Mg$_{2}$Zn$_{2}$Ga (#71) | DFT (r2SCAN) | Re(ε) at 633 nm -24 | imaginary permittivity ε″ at 633 nm 42
amorphous Fe87B13 | DFT (r2SCAN) (remark: a learned potential made the glass) | dens. 7.465 g cm⁻³ | mean number of nearest neighbours 12.358 | mean nearest-neighbour bond distance 2.515 Å | per-atom formation energy 0.067 eV/atom
rocksalt barium sulfide (#225), V$_{Ba}$ defect | r²SCAN+rVV10 with HSE06 band edges (remark: further charges may be stable) | transition level ε(4+/2+) measured from the VBM 0.15 eV | transition level ε(4+/2+) measured down from the CBM 2.97 eV | transition level ε(2+/−) measured from the VBM 0.81 eV | transition level ε(2+/−) measured down from the CBM 2.31 eV | transition level ε(−/2−) measured from the VBM 1.02 eV | transition level ε(−/2−) measured down from the CBM 2.09 eV
SrGe$_{2}$As$_{2}$ (#166) | r²SCAN+rVV10 | magnitude of C$_{Q}$(Ge) 15.7 MHz | highest Ge NQR frequency 2.62 MHz | electric field gradient (EFG) V$_{zz}$ at arsenic nuclei -8.19 ×10²¹ V/m² | electric field gradient asymmetry η at the arsenic nucleus 0.00 | magnitude of C$_{Q}$(As) 61.6 MHz | highest As NQR frequency 30.8 MHz
Cs$_{3}$NaCr$_{2}$Cl$_{9}$ (#164) | r²SCAN+U+rVV10 | magnetic moment per atom 0.5 μB/atom
MgCrV(PO$_{4}$)$_{2}$F$_{2}$ (#2), at T = 300 K | r²SCAN+U | wavenumber below which vibrational modes carry 50% of the heat current 100 cm^-1 | wavenumber below which vibrational modes carry 90% of the heat current 253 cm^-1
wurtzite gallium phosphide (#186), Si$_{Ga}$ defect, at the chemical potential limit most favorable to the defect | r²SCAN with HSE06 band edges (remark: further charges may be stable) | formation energy for E$_{F}$ in the middle of the band gap 0.34 eV
MgSbSe2I (C2/m) | HISS | calculated E$_{gap}$ 2.2 eV
Mo$_{2}$Ni$_{5}$Pt$_{5}$ (#12) | DFT (r2SCAN) | worst-axis resistivity scaling figure of merit ρ$_{0}$ × λ 21.9 ×10⁻¹⁶ Ω m²
Sr$_{3}$Ca$_{5}$Te$_{8}$ (#166) | r²SCAN+rVV10 and r²SCAN | average energy of the polar longitudinal-optic modes 25 meV
B2 LuIr (Pm-3m) | MS2 | site-resolved spin magnetic moment of Ir 0.00 Bohr magnetons
Li$_{13}$Sn$_{5}$ (#164), (0001)-oriented surface, Li termination above Li and Sn and, on the other side, Li termination above Sn, Li and Li | DFT (r2SCAN) | average surface energy 0.51 J/m² | average tensile surface stress (τ$_{11}$ + τ$_{22}$)/2 0.0 N/m
bixbyite indium oxide, Ge$_{In}$-Zr$_{In}$ complex | PBE0 | binding energy E$_{b}$ for Ge$_{In}$[+] + Zr$_{In}$[+] ⇌ (Ge$_{In}$–Zr$_{In}$)[2+] (energy released on pairing) -0.29 eV
Sr$_{3}$AlP$_{3}$ (#62) | r²SCAN+rVV10 | compression modulus 48 GPa
TiNiRuZn (Pmmm) | DFT (r2SCAN) (remark: metallic, and in good metals electrons carry most of the heat) | κ$_{e}$ (Wiedemann–Franz, 300 K) 54 W/m-K | ratio of bulk to shear moduli (K/G) 2.33 | longitudinal wave velocity 5.98 km/s | transverse sound velocity 3.12 km/s | average sound speed v$_{avg}$ 3.49 km/s | Debye temperature (Θ$_{D}$) 442 K | minimum lattice thermal conductivity κ$_{min}$ 1.2 W/m-K
BaNbV$_{2}$O$_{8}$ (#12) | r²SCAN+U | oxygen 2p occupation number per atom 4.8 | occupied O 2p band centre relative to E$_{F}$ -5.17 eV